cadmium mercury zinc telluride (Cd3HgZn2Te6) in P3m1 | WC | average volume per atom 31.9 Å³ per atom
LaNi2SbN in Cmcm | DFT (r2SCAN) | N(E_F) with SOC 0.68 per eV per atom
Li(H2SeO3)(HSeO3) in Pc, negative charge carriers (e⁻) | r2SCAN+SOC | S at carrier concentration 1e+18 cm⁻³ and T = 600 K -712 μV K⁻¹ | S at carrier concentration 1e+19 cm⁻³ and T = 600 K -514 μV K⁻¹ | S at carrier concentration 1e+20 cm⁻³ and T = 600 K -318 μV K⁻¹ | S at carrier concentration 1e+21 cm⁻³ and T = 600 K -135 μV K⁻¹
nickel lead platinum oxide (Ni2PbPtO6) in R3, Al_Pb, 1 in 4 | hybrid DFT (HSE06) | M_tot per cell 1 μ_B | maximum atom-resolved spin moment 1.717 μ_B
barium vanadium oxide (Ba2V2O7) in C2/m, (010) face, outermost layer Ba, subsurface 2 O, from the bulk band edges | hybrid DFT (HSE06) | surface ionization potential (IP) 5.87 eV
ordered MgGeP1.5As0.5 in Pm, -2% uniaxial strain along [001] | DFT (r2SCAN) | a-axis lattice constant 6.830 Å | b-axis length 8.192 Å | lattice constant c 6.750 Å | mass density 3.307 g/cm3 | mean nearest-neighbor separation 2.364 Å | d_min(Ge–first shell) 2.223 Å
C8H8Cl2N2 in P21/c | r2SCAN+rVV10 | average volume per atom 10.9 Å³ per atom
La-Ir-Sn compound La2IrSn in Cmcm | DFT (r2SCAN) | avg. Bader vol. (La) 24.0 Å3 | avg. Bader vol. (Ir) 31.9 Å3 | avg. Bader vol. (Sn) 35.4 Å3
ZnS2O6F2 in P-3 | r2SCAN+rVV10 | Pugh ratio (K/G) 1.31 | longitudinal wave speed c_L 3.99 km/s | transverse speed of sound 2.45 km/s | v_m 2.71 km/s | Θ_D 344 K | κ_min 0.90 W/m·K
SrCaAlTaO6 in F-43m | MGGAC (remark: doubtful) | hole effective mass (harmonic mean over directions) 1.160 m₀
Ti10Ge6C in P-31m | DFT (r2SCAN) | intraband plasma frequency 2.14 eV | square root of the mean-square Fermi velocity 2.29 ×10⁵ m/s | ρλ 27.0 ×10⁻¹⁶ Ω m² | minimum unscreened plasma frequency 1.59 eV | maximum plasma frequency 2.95 eV | ρλ along the most favorable axis 16.4 ×10⁻¹⁶ Ω m²
ordered ZnSe0.2S0.8 in I-4m2, Se_i, in the growth that favours it most | r2SCAN with HSE06 band edges | formation energy (charge +2, Fermi level at VBM) 1.57 eV | formation energy (charge +1, Fermi level at VBM) 2.04 eV | formation energy (charge 0, Fermi level at VBM) 2.82 eV
barium palladium silicide (BaPd4Si4) in I4/m | DFT (r2SCAN) | 16 component of the elastic stiffness tensor in Voigt notation 14.5 GPa
Zr3TiO8 in P-43m, Bi substituting for Ti, 1 in 4 | OFR2 | M_tot per cell 0.999 μ_B | maximum atom-resolved spin moment 0.195 μ_B
NdNi9Si2 in I41/amd | DFT (r2SCAN) | Fermi-level density of states 0.59 per eV per atom
rubidium chromium sulfide (RbCr5S8) in C2/m, +1.5% biaxial strain in the (001) plane, other dimensions held | PET-OMat-S (machine-learned potential) | strain energy E_s 4.085 meV/atom | mean biaxial stress (tension positive) 2.194 GPa
Ba4Co2Se4I5 in I4/m | r2SCAN+rVV10 | I 5p PDOS per atom integrated over occupied states 5.7 | DOS-weighted average of E − E_VBM over occupied I 5p states -2.57 eV
KYHP3O10 in P-1 | DFT (r2SCAN) | calculated band gap 6.36 eV
Y2MnCu3Ga4 in P-4m2 | DFT (r2SCAN) | 11 component of the elastic stiffness tensor in Voigt notation 144 GPa | 12 component of the elastic stiffness tensor in Voigt notation 65.9 GPa | 13 component of the elastic stiffness tensor in Voigt notation 79.6 GPa | 33 component of the elastic stiffness tensor in Voigt notation 142 GPa | 44 component of the elastic stiffness tensor in Voigt notation 57.6 GPa | 66 component of the elastic stiffness tensor in Voigt notation 48.8 GPa
Pd7AgSb2 in I4/mmm | DFT (r2SCAN) | nearest-neighbour Pd–Sb distance 2.63 Å | nearest-neighbour Pd–Ag distance 2.83 Å | distance between nearest palladium atoms 2.83 Å
cesium neptunium fluoride (Cs2NpF8) in I4/mmm | DFT (r2SCAN) | energy offset ΔE to the next same-spin valence band 1.36 eV | energy offset to the valence-band maximum of the other spin channel 1.45 eV
BaBe2(BO3)2 in Fddd | DFT (r2SCAN) | F_vib(50 K) 109 meV/atom | F_vib(100 K) 108 meV/atom | F_vib(200 K) 101 meV/atom | F_vib(298 K) 89 meV/atom | F_vib(600 K) 24 meV/atom | F_vib(1000 K) -111 meV/atom
Pnnm NiSb2(110) on Fm-3m K2Te(110) | r2SCAN+rVV10 | shortest interatomic distance across the interface 3.00 Å | interfacial dipole energy 1.74 eV
Y-Mg-Ga compound YMgGa in P-62m, (11-21) face, outermost layer MgGa, subsurface Y and, on the other side, outermost layer 2 Ga, subsurface 2 Y | DFT (r2SCAN) | mean surface energy γ 1.20 J m⁻² | tensile surface stress averaged over both faces and all in-plane directions 0.6 N/m
NbBr3Cl in C2/m | r2SCAN+rVV10 | electron effective mass m* 2.20 m₀
Sr-Au-Sn-Bi compound Sr2Au4Sn3Bi in P-4m2 | DFT (r2SCAN) | Fermi-level density of states 0.38 per eV per atom
copper rhodium selenide (CuRh2Se4) in Fd-3m | G₀W₀@r2SCAN | hot-electron lifetime at 2 eV (G0W0) 4.8 fs | λ_IMFP of electrons at an energy of 2 eV (G0W0) 1.8 nm | λ_IMFP of electrons at an energy of 5 eV (G0W0) 2.6 nm | inelastic lifetime τ of 2 eV holes in the G0W0 approximation 3.0 fs | hot-hole inelastic mean free path λ_h at 2 eV from one-shot GW 0.38 nm
Bi10Mo3O24 in C2, Cl on O's site, site 4c at 0.18 0.14 0.84 | r2SCAN with HSE06 band edges (remark: further charges may be stable) | charge-state transition level (+1/0) referenced to the VBM 2.53 eV | donor ionization energy (+1/0) 1.29 eV
Fe(OH)Cl in P21/c | hybrid DFT (HSE06) | largest absolute integrated magnetization in any Fe atomic sphere 3.42 μ_B
Tb2O2S in P-3m1, electrons | hybrid DFT (HSE06) | S at carrier concentration 1e+18 cm⁻³ and T = 900 K -648 μV K⁻¹ | S at carrier concentration 1e+19 cm⁻³ and T = 900 K -450 μV K⁻¹ | S at carrier concentration 1e+20 cm⁻³ and T = 900 K -259 μV K⁻¹ | S at carrier concentration 1e+21 cm⁻³ and T = 900 K -110 μV K⁻¹
tantalum vanadium oxide (Ta9VO25) in I-4, Cl_O, site 8g at 0.06 0.43 0.49 | r2SCAN with HSE06 band edges | N_unpaired (q = +1) 0.00 | N_unpaired (q = 0) 1 | N_unpaired (q = -1) 0.00
lanthanum aluminum boride (LaAl2B28) in P1 | DFT (r2SCAN) | linear pressure coefficient of E_g -12.8 meV/GPa | calculated band gap volume deformation potential 2.49 eV | bulk modulus of elasticity 194 GPa